Crystal & Space group & Theory & Result \\
\hline
galena (PbS) & - & DFT (PBEsol) & volume of the conventional unit cell 205.4 Å³; number of atoms in the cell 8; volume per atom 25.67 Å³ \\
Ga2SbF & R-3m & DFT (PBEsol) & volume of the conventional unit cell (hexagonal axes, Z = 3) 213.3 Å³; volume per atom 17.77 Å³ \\
tetragonal Li2MgS4Ti & I-4 & r2SCAN meta-GGA & volume of the conventional unit cell 342.6 Å³; number of atoms in the cell 16 \\
orthorhombic Mg2S3SeZn2 & Pmm2 & r2SCAN meta-GGA & volume of the conventional unit cell 174.7 Å³; number of atoms in the cell 8; volume per atom 21.84 Å³ \\